{"formula": "Bi2ZnBa2", "sg": "No. 72", "case": "Li_Zn, in the growth environment that most promotes this defect", "xc": "r2SCAN+rVV10 with HSE06 band edges", "formation energy with Fermi level at valence band top (charge 0) [eV]": 0.17, "formation energy with Fermi level at valence band top (charge -1) [eV]": 0.18}
{"formula": "GeIrSe", "sg": "No. 4", "case": "S_Se, Wyckoff 2a (0.34, 0.26, 0.94), at the chemical potential limit that most favors the defect", "xc": "r2SCAN with HSE06 band edges", "formation energy with Fermi level at valence band top (charge 0) [eV]": -0.03}
{"formula": "YAM (Al2Y4O9)", "case": "F_O, site 4e, (x, y, z) = (0.19, 0.0, 0.61), μ limit with the lowest defect E_form", "xc": "r2SCAN with HSE06 band edges", "remark": "further charges may be stable", "formation energy with Fermi level at valence band top (charge +1) [eV]": -4.31, "formation energy with Fermi level at valence band top (charge -1) [eV]": 7.66}
{"formula": "chalcopyrite GaCuS2", "case": "F_S, in the growth environment that most promotes this defect", "xc": "r2SCAN with HSE06 band edges", "formation energy with Fermi level at valence band top (charge +1) [eV]": 0.51, "formation energy with Fermi level at valence band top (charge 0) [eV]": 2.16, "formation energy with Fermi level at valence band top (charge -1) [eV]": 3.20, "formation energy with Fermi level at valence band top (charge -2) [eV]": 5.93, "formation energy with Fermi level at valence band top (charge -3) [eV]": 8.34}
{"formula": "zircon-type ScAsO4", "case": "v_O, in the growth environment that most promotes this defect", "xc": "r2SCAN with HSE06 band edges", "remark": "further charges may be stable", "formation energy with Fermi level at valence band top (charge +2) [eV]": -3.68, "formation energy with Fermi level at valence band top (charge +1) [eV]": -1.20, "formation energy with Fermi level at valence band top (charge 0) [eV]": 0.63}
{"formula": "monoclinic ordered In₀.₇₅Ga₀.₂₅N", "sg": "Cm", "case": "dysprosium dopant on an indium site, 2a site (0.24, 0, 0.91), in equilibrium with the host's decomposition products", "xc": "r2SCAN with HSE06 band edges", "formation energy with Fermi level at valence band top (charge 0) [eV]": 0.67}
{"formula": "GaNdBaO4", "sg": "No. 19", "case": "Ga_Nd, in the growth environment that most promotes this defect", "xc": "r2SCAN with HSE06 band edges", "formation energy with Fermi level at valence band top (charge 0) [eV]": 2.64, "formation energy with Fermi level at valence band top (charge -1) [eV]": 6.33, "formation energy with Fermi level at valence band top (charge -2) [eV]": 9.99}
{"formula": "cubic Ti3Zn2O8", "case": "Zn_Ti, in the growth environment that most promotes this defect", "xc": "r2SCAN with HSE06 band edges", "formation energy with Fermi level at valence band top (charge -1) [eV]": 4.63, "formation energy with Fermi level at valence band top (charge -2) [eV]": 6.26}
{"formula": "CuGePS", "sg": "R3m", "case": "C on P's site, in the growth that favours it most", "xc": "r2SCAN with HSE06 band edges", "formation energy with Fermi level at valence band top (charge 0) [eV]": 2.23, "formation energy with Fermi level at valence band top (charge -1) [eV]": 2.27}
{"formula": "BaV8O21", "sg": "P-1", "case": "interstitial V, in the growth that favours it most", "xc": "r2SCAN with HSE06 band edges", "remark": "further charges may be stable", "formation energy with Fermi level at valence band top (charge +5) [eV]": -8.21, "formation energy with Fermi level at valence band top (charge +4) [eV]": -6.33}
{"formula": "double perovskite TaYSr2O6", "case": "v_Ta, in the growth environment that most promotes this defect", "xc": "r2SCAN with HSE06 band edges", "formation energy with Fermi level at valence band top (charge -5) [eV]": 18.84}
{"formula": "double perovskite NbInSr2O6", "sg": "No. 14", "case": "Dy_Sr, in the growth environment that most promotes this defect", "xc": "r2SCAN with HSE06 band edges", "remark": "further charges may be stable", "formation energy with Fermi level at valence band top (charge +1) [eV]": -2.81, "formation energy with Fermi level at valence band top (charge 0) [eV]": 1.51, "formation energy with Fermi level at valence band top (charge -1) [eV]": 6.86, "formation energy with Fermi level at valence band top (charge -3) [eV]": 16.95}